Simulation summary

Crystal; Symmetry; Method; Result
orthorhombic RuB2; -; DFT-LDA; "unit cell volume 52.55 Å³; number of formula units Z 2"
In4AlP5; Cm; GGA-PBEsol; "unit cell volume 485.8 Å³; number of atoms in the cell 20"
Tl4BS3Br; R3m; r²SCAN; unit cell volume (hexagonal axes, Z = 3) 787.6 Å³
N2IBrCl2; P-1; HSE06+D3(BJ); "unit cell volume 353.7 Å³; number of formula units Z 2"
Cu3AsTe4; P-43m; r²SCAN; unit cell volume (Z = 1) 212.3 Å³
W2HI2Br3; Cm; r²SCAN+U+rVV10; "unit cell volume (Z = 2) 473.3 Å³; volume per atom 29.58 Å³"
alpha-Ca2SiO4; P-3m1; MACE-MPA-0 (machine-learned potential); unit cell volume (Z = 2) 188.2 Å³
Pb3Zn2S3Se2; R3m; GGA-PBEsol; "unit cell volume (hexagonal axes) 858.0 Å³; number of formula units Z 3"
InGa2AlSb4; Cm; PET-MAD-S 1.6 (machine-learned potential); "unit cell volume 488.9 Å³; number of atoms in the cell 16; volume per atom 30.55 Å³"
SrO; Pm-3m; r²SCAN; "unit cell volume 29.88 Å³; number of formula units Z 1"
C3H5N9O4; P21/m; r²SCAN+rVV10; unit cell volume (Z = 2) 385.1 Å³
LaAgAu; Cmcm; r²SCAN; unit cell volume (Z = 4) 289.4 Å³
PdI2Br; C2/c; r²SCAN+rVV10; "unit cell volume 981.4 Å³; number of formula units Z 8"
purple plague (AuAl2); -; GGA-PBEsol; unit cell volume (12 atoms) 216.1 Å³
YFe4Ge2; Pnnm; r²SCAN; "unit cell volume 211.0 Å³; number of atoms in the cell 14"
Sc2AlP; Cmcm; r²SCAN; "unit cell volume (16 atoms) 319.0 Å³; volume per atom 19.94 Å³"
BaIr2C; P4/mmm; r²SCAN; unit cell volume (Z = 1) 83.36 Å³
Mn2WO7; C2/c; r²SCAN+U+rVV10; "unit cell volume (Z = 8) 796.8 Å³; volume per atom 9.960 Å³"
MgVRh2; P4/mmm; GGA-PBEsol; unit cell volume (4 atoms) 56.37 Å³
ZnSnO3; R3c; GGA-PBE; "unit cell volume (hexagonal axes, Z = 6) 352.6 Å³; volume per atom 11.75 Å³"
VS2H; R3m; optB88-vdW; "unit cell volume (hexagonal axes, Z = 3) 161.5 Å³; volume per atom 13.46 Å³"
Pt2Sn3; P63/mmc; r²SCAN; unit cell volume (Z = 2) 216.0 Å³
Sn2GePb5; R3m; GGA-PBEsol; "unit cell volume (hexagonal axes, 24 atoms) 892.0 Å³; volume per atom 37.17 Å³"
NaCl-type SnAs; -; AM05; unit cell volume (8 atoms) 186.2 Å³
BaCu2Se2; P-3m1; HSE; unit cell volume (Z = 1) 115.7 Å³
C14 ScOs2; -; AM05; unit cell volume (12 atoms) 194.3 Å³
Cu2Au3Zn4; Immm; r²SCAN; "unit cell volume 268.6 Å³; number of formula units Z 2"
MgRuPdIn; F-43m; r²SCAN; unit cell volume (16 atoms) 255.5 Å³
Mg4ZnS5; R3m; vdW-DF2; "unit cell volume (hexagonal axes) 694.2 Å³; number of atoms in the cell 30"
Mo2Cr; P-3m1; r²SCAN; "unit cell volume 43.01 Å³; number of atoms in the cell 3"
Al2CTe; Pna21; HSEsol; "unit cell volume 292.5 Å³; number of atoms in the cell 16; volume per atom 18.28 Å³"
TaNbC2; P4/mmm; GGA-PBEsol; "unit cell volume 43.93 Å³; number of formula units Z 1; volume per atom 10.98 Å³"